{"formula": "tetragonal Al4Cu4Pd4Ti2ZrHf", "sg": "#121", "xc": "PBEsol", "cell volume V (32 atoms) [Å³]": 471.6}
{"formula": "A15 trimolybdenum silicide", "sg": "#223", "xc": "SevenNet-0 (machine-learned potential)", "cell volume V [Å³]": 119.1, "number of atoms in the cell": 8}
{"formula": "ZrMn2B2", "sg": "I4/mmm", "xc": "r²SCAN", "cell volume V (10 atoms) [Å³]": 109.6, "volume per atom [Å³]": 10.96}
{"formula": "orthorhombic AgCNS", "sg": "#58", "xc": "LDA", "cell volume V (Z = 4) [Å³]": 292.5}
{"formula": "Cs2NaEuBr6", "sg": "Fm-3m", "xc": "PBE", "cell volume V [Å³]": 1564, "number of formula units Z": 4}
{"formula": "tetragonal GaLi2BTe4", "sg": "#82", "xc": "optB86b-vdW", "cell volume V (Z = 2) [Å³]": 427.1, "volume per atom [Å³]": 26.69}
{"formula": "Ca2ScSbO6", "sg": "Fm-3m", "xc": "r2SCAN+rVV10", "cell volume V (40 atoms) [Å³]": 502.4}
{"formula": "Cs2CaIBr3", "sg": "Immm", "xc": "r2SCAN+rVV10", "cell volume V (Z = 2) [Å³]": 611.4}
{"formula": "tetragonal Ag6AuCuSc4", "sg": "#107", "xc": "PET-OMat-S (machine-learned potential)", "cell volume V [Å³]": 444.1, "number of formula units Z": 2}
{"formula": "orthorhombic Zr3SnO8", "sg": "#38", "xc": "PET-OMat-S (machine-learned potential)", "cell volume V (Z = 2) [Å³]": 281.0}
{"formula": "NaHF2", "sg": "R-3m", "xc": "r2SCAN+D4", "cell volume V (hexagonal axes) [Å³]": 136.9, "number of formula units Z": 3}
{"formula": "Co7RuNi2", "sg": "P3m1", "xc": "r²SCAN", "cell volume V (10 atoms) [Å³]": 110.6}
{"formula": "hexagonal Cu2Y2Te", "sg": "#187", "xc": "PBEsol", "cell volume V (5 atoms) [Å³]": 111.8}
{"formula": "tetragonal GaSc", "sg": "#123", "xc": "r²SCAN", "cell volume V [Å³]": 37.18, "number of formula units Z": 1}
{"formula": "NbSe3S8", "sg": "C2", "xc": "r2SCAN+D3(BJ)", "cell volume V (Z = 2) [Å³]": 531.3}
{"formula": "Cs4ClBr3", "sg": "Pm-3m", "xc": "vdW-DF2", "cell volume V [Å³]": 392.6, "number of formula units Z": 1}
{"formula": "orthorhombic CuNiLuLa", "sg": "#38", "xc": "PBEsol", "cell volume V (Z = 2) [Å³]": 165.2, "volume per atom [Å³]": 20.66}
{"formula": "Pd2ZrIn", "sg": "Fm-3m", "xc": "vdW-DF2", "cell volume V [Å³]": 315.5, "number of atoms in the cell": 16, "volume per atom [Å³]": 19.72}
{"formula": "thio-LISICON Li4GeS4", "xc": "PBE", "cell volume V [Å³]": 682.9, "number of formula units Z": 4}
{"formula": "triclinic Tc2Ti15Ca13Ba2O48", "sg": "#1", "xc": "r²SCAN", "cell volume V (Z = 1) [Å³]": 916.8}
{"formula": "ZrSnS4", "sg": "P-3m1", "xc": "rev-vdW-DF2", "cell volume V (Z = 1) [Å³]": 136.0, "volume per atom [Å³]": 22.67}
{"formula": "tetragonal Ga2AlPAs2", "sg": "#119", "xc": "GFN1-xTB (tight binding)", "cell volume V [Å³]": 272.1, "number of formula units Z": 2}
{"formula": "orthorhombic lutetium oxide", "sg": "#62", "xc": "HSE06", "cell volume V [Å³]": 265.0, "number of atoms in the cell": 20}
{"formula": "Cr4FeAl2O", "sg": "P-3m1", "xc": "PBEsol", "cell volume V [Å³]": 88.59, "number of formula units Z": 1}